Computed values

Formula, Symmetry, Functional, Heat capacity at constant pressure at 300 K by PBEsol [J/(mol K)]
CaPr2Cu4P4, "P-3m1, No. 164", "PBEsol, quasi-harmonic to first order, at constant pressure, with the electrons' part, if any", 258